TaCl₂F₂ (Immm) by r²SCAN+rVV10 shifted to the HSE06 gap => onset of direct absorption at 1 per μm 3.85 eV, calculated onset above band gap 0.77 eV, onset of direct absorption at 10 per μm 4.00 eV, direct absorption at 589 nm 0.00 per μm, efficiency of an ideal solar cell 0.5 μm thick by direct absorption 0.7 %
BaCu2Zn2As3 (Cmcm) by r²SCAN => mean Bader basin volume (Ba) 25.9 Å³, mean Bader basin volume (Cu) 14.5 Å³, mean Bader basin volume (Zn) 14.6 Å³, mean Bader basin volume (As) 24.9 Å³